Computed values

- TiPt₂Se₅Te (Cm, #8), at 3 GPa: TPSS density of states within about 0.2 eV of the Fermi level 0.187 states/eV per atom
- MnCo₂Al (Fm3̄m, #225), +1.6% biaxial strain in the (001) plane: DFT-PBEsol density of states within about 0.2 eV of the Fermi level 0.563 states/eV per atom, mean Fermi velocity 1.576 10⁵ m/s, spin polarisation near the Fermi level 80.29 %, largest spin moment on one atom 2.604 μB, energy relative to the unstrained cell 4.845 meV/atom, mean in-plane stress, positive in tension 4.314 GPa